At the MACE-MPA-0 (machine-learned potential) level, tetragonal ScInBiO2 (I4mm) shows a conventional cell volume (10 atoms) of 186.8 Å³ and a volume per atom of 18.68 Å³.

At the r²SCAN+rVV10 level, monoclinic PtSnO (P2_1/c) shows a conventional cell volume (Z = 4) of 191.2 Å³.

According to r²SCANh, tetragonal LiAlTe2 (I-42d) has a conventional cell volume of 479.7 Å³, a number of atoms in the cell of 16 and a volume per atom of 29.98 Å³.

At the DFT-PBEsol level, Ga2S2Se (I41md) shows a conventional cell volume of 493.6 Å³ and a number of atoms in the cell of 20.

According to MACE-MPA-0 (machine-learned potential), orthorhombic HfZrSiN4 (I2_12_12_1) has a conventional cell volume (28 atoms) of 354.1 Å³ and a volume per atom of 12.65 Å³.

At the PBE+U level, orthorhombic Eu3VB7 (Cmcm) shows a conventional cell volume (44 atoms) of 565.0 Å³.

At the DFT (r2SCAN) level, rhombohedral Lu3ScS6 (R3) shows a conventional cell volume (hexagonal axes, 30 atoms) of 691.2 Å³ and a volume per atom of 23.04 Å³.

According to r²SCAN+rVV10, orthorhombic MgCd2Se2S (Imm2) has a conventional cell volume (12 atoms) of 316.0 Å³.

At the DFT-PBE level, CsNaAuP (Cmcm) shows a conventional cell volume (16 atoms) of 553.3 Å³.

According to r²SCAN+rVV10, monoclinic C20H12N4S2Se2 (P2_1/c) has a conventional cell volume of 889.6 Å³ and a number of formula units Z of 2.

According to PET-MAD-S 1.6 (machine-learned potential), monoclinic La2Pd2Cu (C2/m) has a conventional cell volume (20 atoms) of 458.0 Å³.

At the r²SCAN+rVV10 level, rhombohedral AgCuAl2O4 (R-3m) shows a conventional cell volume (hexagonal axes) of 248.9 Å³ and a number of formula units Z of 3.